[HSE06 with spin-orbit coupling where it matters, at 300 K] Cu2GeMgTe4 (I-42m): HSE06 hole DOS mass = 0.60 m_e